Computed values

Calculations on BeZnGe2N4 in Ama2 with PBEsol (remark: doubtful: it relaxed to a cell whose proportions differ from the given one's by over 8%) yield a cell volume (Z = 4) of 332.0 Å³.